First-principles data

Cd2Zn4S2Te3Se (Cm); PET-MAD-S 1.6 (machine-learned potential); unit cell volume (Z = 2) 634.0 Å³
RbK2ScBr6 (R3); HSE06; unit cell volume (hexagonal axes, Z = 3) 1163 Å³
orthorhombic YPtNi (Imma); r²SCAN; unit cell volume 202.2 Å³; number of atoms in the cell 12
LiInO2 (P4/mmm); vdW-DF2; unit cell volume 46.39 Å³; number of atoms in the cell 4
Mg2Cd (Cmcm); PBEsol; unit cell volume (Z = 4) 250.6 Å³
Mg4Rh2SnGe (P-6m2); PET-MAD-S 1.6 (machine-learned potential); unit cell volume 146.1 Å³; number of formula units Z 1
Ca2CdZnSe4 (I-42m); vdW-DF2; unit cell volume 526.0 Å³; number of formula units Z 2
tetragonal Zr4TeSe3 (I4mm); r²SCAN+D3(BJ); unit cell volume 349.9 Å³; number of atoms in the cell 16